DFT results

Formula	Space group	Theory	Formation enthalpy [eV per atom]
tetragonal CaNi₄In₂	I4/mcm	r2SCAN	-0.20
MgRhCuAu	F-43m	r2SCAN	-0.29
NbPd	P4/nmm	MS-PBEl	-0.33
tetragonal LaYMg₅Cd	P4/mmm	SevenNet-0 (machine-learned potential)	-0.14